Simulation summary

r2SCAN meta-GGA predicts that tetragonal yttrium pyrogermanate (calculated at 600 K) has a lattice thermal conductivity (a) of 2.4 W/(m K), a lattice thermal conductivity (b) of 2.4 W/(m K) and a lattice thermal conductivity (c) of 2.7 W/(m K).
r2SCAN with HSE06 band edges predicts that a missing In atom (VIn) in In2Ba3O6 [I4/mmm] (growth conditions most conducive to defect formation) has a formation energy with Fermi level at valence band top (charge +1) of 2.81 eV, a formation energy with Fermi level at valence band top (charge 0) of 3.61 eV, a formation energy with Fermi level at valence band top (charge -2) of 5.39 eV and a formation energy with Fermi level at valence band top (charge -3) of 6.76 eV.
r2SCAN+rVV10 gives ordered Cd0.5Zn0.5Te [R3m] a gap slope with pressure of 66.4 meV/GPa, a calculated gap slope with log volume of -3.07 eV, a calculated least direct gap slope with log volume of -3.07 eV and a hydrostatic bulk modulus of 46.2 GPa.
r2SCAN meta-GGA gives RhV3Zr2 [R-3m] a bulk modulus of 173 GPa.
r2SCAN+rVV10 predicts that a cubic gallium arsenide (100)/monoclinic hafnium triselenide (001) stack has a work of separation of 0.331 J/m², a shortest distance across of 2.54 Å and an interface dipole of -0.529 eV.
r2SCAN+U predicts that Fe2OF3 [Cm] has a Curie temperature of 209 K, a mean field temperature of 465 K, a Curie Weiss temperature of -592 K and a magnon bandwidth of 60 meV.
DFT (PBEsol) gives CoWZrSi2 [I-4m2] ((001) in-plane biaxial strain of +1.5%) a density of states within about 0.2 eV of the Fermi level of 0.937 states/eV per atom, a spin polarisation near the Fermi level of -32.78 %, a largest spin moment on one atom of 0.730 μB, an energy relative to the unstrained cell of 4.756 meV/atom and a mean in-plane stress, positive in tension of 3.156 GPa.
r2SCAN meta-GGA gives Ru2Ba4Na2O11 [Amm2] an electron effective mass of 9.00 electron masses.
r2SCAN meta-GGA gives Gd3Si5 on Si(001) an interface energy of 1.15 J/m².
OFR2 predicts that a neutral Zn vacancy (site 3 of 5) in MgZn5S2Se4 [Cm] (24-atom cell) (remark: doubtful: the moment doesn't fit the electron count, so bands are partly filled on this k-mesh) has a calculated widest gap near the Fermi level of 1.940 eV and a calculated gap between filled and empty levels of 0.000 eV.
r2SCAN meta-GGA predicts that Nb4Ta5Zr [P4/mmm] has an elastic constant (C11) of 256 GPa, an elastic constant (C12) of 125 GPa, an elastic constant (C13) of 138 GPa, an elastic constant (C33) of 237 GPa, an elastic constant (C44) of 41.5 GPa and an elastic constant (C66) of 47.4 GPa.
r2SCAN meta-GGA predicts that Na2Se2O7 [P-1] has a calculated least direct gap of 3.94 eV.